Crystal, Symmetry, Case, Theory, Remark, Result
Ga2SbAs, "I-42d, no. 122", hole-type charge carriers, r²SCAN + spin-orbit coupling, "The undoped crystal's own electrons and holes change the coefficient by 10 μV/K or more up to 10¹⁸ per cm³ at 900 K, and the second set's often at heavier doping and lower temperature too. Those values hang on the gap, and on giving electrons and holes the same relaxation time. r2SCAN usually makes a gap too narrow. HSE06 gives these bands a gap of 0.97 eV", absolute Seebeck coefficient S(T = 900 K) at doping level N = 1e+18 cm⁻³ 189 μV/K; absolute Seebeck coefficient S(T = 900 K) at doping level N = 1e+19 cm⁻³ 382 μV/K; absolute Seebeck coefficient S(T = 900 K) at doping level N = 1e+20 cm⁻³ 208 μV/K; absolute Seebeck coefficient S(T = 900 K) at doping level N = 1e+21 cm⁻³ 88 μV/K
La2MgTiO6, "P21/c, no. 14", electrons as charge carriers, HSE06 + spin-orbit coupling, -, absolute Seebeck coefficient S(T = 900 K) at doping level N = 1e+18 cm⁻³ -824 μV/K; absolute Seebeck coefficient S(T = 900 K) at doping level N = 1e+19 cm⁻³ -626 μV/K; absolute Seebeck coefficient S(T = 900 K) at doping level N = 1e+20 cm⁻³ -428 μV/K; absolute Seebeck coefficient S(T = 900 K) at doping level N = 1e+21 cm⁻³ -233 μV/K
ZnInGaTe2Se2, P1, holes, HSE06 + spin-orbit coupling, -, absolute Seebeck coefficient S(T = 900 K) at doping level N = 1e+18 cm⁻³ 662 μV/K; absolute Seebeck coefficient S(T = 900 K) at doping level N = 1e+19 cm⁻³ 465 μV/K; absolute Seebeck coefficient S(T = 900 K) at doping level N = 1e+20 cm⁻³ 277 μV/K; absolute Seebeck coefficient S(T = 900 K) at doping level N = 1e+21 cm⁻³ 123 μV/K
SrCaZnSbP, Cmc21, holes, HSE06 + spin-orbit coupling, -, absolute Seebeck coefficient S(T = 900 K) at doping level N = 1e+18 cm⁻³ 283 μV/K; absolute Seebeck coefficient S(T = 900 K) at doping level N = 1e+19 cm⁻³ 292 μV/K; absolute Seebeck coefficient S(T = 900 K) at doping level N = 1e+20 cm⁻³ 131 μV/K